First-principles data

Compound  Symmetry  Case  measured  Method  Remark  Result
scheelite-type MoSrO4  I4_1/a  at a pressure of 4 GPa  MoSrO4 (scheelite, I41/a) at ambient pressure: refractive index = 1.94 (single crystal)  HSE06+BSE  -  lowest direct exciton binding energy 1.681 eV; first bright exciton energy E_X 4.003 eV; refractive index n at 589 nm with electron-hole interaction 1.988
C9H10O4  P-1  -  -  r²SCAN+rVV10  -  dE_g/dP -84.5 meV/GPa; theoretical ∂E_g/∂(ln V) 1.22 eV; theoretical change in the smallest direct energy gap per unit volumetric strain 1.31 eV; bulk modulus 14.5 GPa
InRu4Ti5  P4/mmm  -  -  r²SCAN  -  electron occupation of the 5p subshell per indium atom 2.5; normalized first moment of the occupied In 5p projected density of states about E_F -3.41 eV
Tl3ScSb2Se6  C2/m  -  -  r²SCAN+rVV10  -  density of states effective mass for electrons 0.58 m₀; effective conduction band density of states (300 K) 1.1e+19 per cm³; energy separation to the next conduction band 0.70 eV; hole effective mass m_h* 0.75 m₀; hole DOS effective mass 0.89 m₀; effective DOS N_v (T = 300 K) 2.1e+19 per cm³
Zn3Zr3N  Fd-3m  (100) face  -  r²SCAN  -  surface energy per unit area 1.96 J m⁻²
NbTaHf2Ba3O12  R3m  ion: Cu, by: interstitial, directions: 1  -  a learned potential (on structures that it relaxed and DFT didn't)  -  MLIP migration barrier of interstitial Cu along the lowest-energy path 3.77 eV
Bi2TeI  R-3m  valence-band holes  -  r²SCAN with spin–orbit coupling  The undoped crystal's own electrons and holes change the coefficient by 10 μV/K or more up to 10²⁰ per cm³ at 300 K, up to 10²⁰ at 600 K and up to 10²¹ at 900 K, and the second set's often at heavier doping and lower temperature too. Those values, of which some even have their sign reversed, hang on the overlap, and on giving electrons and holes the same relaxation time. r2SCAN can close a real gap. HSE06 gives these bands no gap  S (300 K, doping 1e+18 cm⁻³) -7 μV/K; S (300 K, doping 1e+20 cm⁻³) 57 μV/K; S (300 K, doping 1e+21 cm⁻³) 10 μV/K
Ni3Sc2B6  Cmmm  -  -  r²SCAN  -  EFG V_zz (Sc) -1.29 ×10²¹ V/m²; asymmetry parameter η of the Sc EFG tensor 0.96; Sc quadrupolar coupling magnitude 6.85 MHz; highest zero-field quadrupole resonance frequency of the Sc nuclei 1.32 MHz
PtS2  P63mc  -  PtS2 (P-3m1): density = 7.66 g/cm³ (298 K)  r²SCAN+rVV10  -  shear elastic modulus 30.4 GPa; Young's modulus (Y) 76.1 GPa; Poisson's ratio σ 0.25; crystallographic density D_x 7.43 g/cm3; bulk modulus 32.0 GPa; A^U 4.7
IrFe3  P4/mmm  -  -  r²SCAN  -  Drude plasma frequency 5.40 eV; Fermi velocity v_F (rms) 6.41 ×10⁵ m/s; interconnect figure of merit ρλ 12.5 ×10⁻¹⁶ Ω m²; smallest principal plasma frequency 5.36 eV; maximum Drude plasma frequency 5.42 eV; product of bulk resistivity and mean free path (ρ_0λ) along the optimal axis 11.6 ×10⁻¹⁶ Ω m²
Sc2Ba3O5Te  P4/mmm  temperature: 300 K  -  r²SCAN  -  median v_g (heat carriers, highest-κ direction) 2.0 km/s; median relaxation time of heat-carrying phonons along the highest-κ direction 7.5 ps
CrN2  P-6m2  -  -  GGA-PBEsol  -  ΔE_f -0.53 eV atom⁻¹
NiPbCs2Cl6  Fm-3m  -  -  r²SCAN+U+rVV10  -  conduction-band effective mass 4.30 m₀
GeBr4  I-42m  at a pressure of 6 GPa  -  HSE06+BSE  -  lowest direct exciton binding energy 0.727 eV; first bright exciton energy E_X 3.248 eV; refractive index n at 589 nm with electron-hole interaction 2.240
Ti3S3Se2Te  P3m1  -  -  r²SCAN+D3(BJ)  -  ΔE_f -1.21 eV atom⁻¹
AuCd-type PtMo  -  uniaxial strain ∥ [100]: +0.5%  -  MS0  -  average DOS within approximately ±0.2 eV of the Fermi level 0.607 states/eV per atom; average Fermi velocity 4.191 10⁵ m/s; E_strain 0.631 meV/atom; uniaxial normal stress (compression negative) 2.725 GPa